Calculated properties

r²SCAN+rVV10 predicts that Cs4Y3USe8 (cesium yttrium uranium selenide) (space group No. 166) has an other spins edge below the valence band top of 2.08 eV and an other spins edge above the conduction band bottom of 0.11 eV.

r2SCAN meta-GGA gives ZnBeS2 (zinc beryllium sulfide) (space group No. 160) a powder d of 4.27 pm/V, a largest d with pump and harmonic polarised alike of 7.56 pm/V and a Miller ratio of 0.058 pm/V.

r²SCAN+rVV10 predicts that amorphous Ge–Sb–Te (36 at.% Ge, 34 at.% Sb and 30 at.% Te) (remark: a learned potential made the glass) has a harmonic heat capacity (500 K) of 0.233 J/(g K) and a harmonic heat capacity (600 K) of 0.234 J/(g K).

r2SCAN meta-GGA gives O5SiSnSr (space group No. 15) a strongest infrared line of 849 cm-1, a strongest infrared line's intensity of 949 km/mol, a total infrared intensity of 5680 km/mol and a highest polar longitudinal frequency of 981 cm-1.

DFT (PBEsol) predicts that Al2GaN2P (space group No. 8) has a lowest optical phonon at the zone centre (negative if imaginary) of 153.8 cm⁻¹.

r2SCAN meta-GGA gives CuVS2 (space group R3m) a shear modulus of 57.5 GPa, a Young's modulus of 143 GPa, a Poisson ratio of 0.24, a density of 4.82 g/cm³, a hydrostatic bulk modulus of 87.5 GPa and a universal anisotropy index of 0.51.

N12-SX gives Ag4AlGa3Se8 (silver aluminum gallium selenide) (space group No. 5) (cell parameters taken from Ag4AlGa3S8) (remark: doubtful: the cells may differ in a second way, such as a distortion that only some of them made, so their differences needn't come from the stated change) a calculated band gap of 2.08 eV.

DFT (PBEsol) predicts that GaAl3N2Bi2 (space group Cmm2) has a lowest optical phonon at the zone centre (negative if imaginary) of -94.13 cm⁻¹.

r2SCAN meta-GGA predicts that a Sn atom occupying a Ga lattice site (site 1 of 5) in AlAs3Ga5P3 (space group No. 156) (sublattice concentration 1/15) has a lattice constant a of 3.957 Å, a lattice constant c of 19.40 Å, a mean distance from the doped site to its 4 nearest neighbours of 2.601 Å and a change in volume per atom of 1.888 %.

DFT-LDA gives NiAs-type niobium(II) sulfide (biaxial ε∥ = +3%, (10-10) plane) a lowest optical phonon at the zone centre (negative if imaginary) of 124.1 cm⁻¹.

r2SCAN meta-GGA gives the (11-20) surface of La2CoNiO6 (lanthanum cobalt nickel oxide) (space group No. 148) (10.9 Å thick) a surface energy of 1.33 J/m2.

HSE06 hybrid DFT predicts that a vacancy–vacancy defect pair (V(N)–V(Si)) in sinoite (disilicon dinitride oxide) (remark: v_N–v_Si(-2) can rearrange into a lower defect; v_N–v_Si can rearrange into a lower defect; v_N(0) can rearrange into a lower defect; v_N can rearrange into a lower defect; the host may rearrange around v_Si(-2); v_Si can rearrange into a lower defect) has a binding energy (positive if they attract) (v_N(0) + v_Si(-2) → v_N–v_Si(-2)) of 5.03 eV.